Computed values

AsSeCl (P3m1) by HSE06+D3 -> unit cell volume (3 atoms) 72.84 Å³
alpha-cristobalite GeO2 (P41212) by DFT-PBEsol -> unit cell volume 178.5 Å³, number of formula units Z 4, volume per atom 14.88 Å³
MgPdPt4Sb (P4/mmm) by DFT-r2SCAN -> unit cell volume (7 atoms) 118.3 Å³, volume per atom 16.90 Å³
La6Pt2AuN (P21/c) by DFT-r2SCAN -> unit cell volume 559.6 Å³, number of atoms in the cell 20